{"compound": "Fe14 Ge1 Ti1", "space_group": "Cmmm, No. 65", "method": "r²SCAN with spin–orbit coupling", "hardness parameter κ": 0.21, "spin-only saturation magnetization μ₀M_s [T]": 2.07}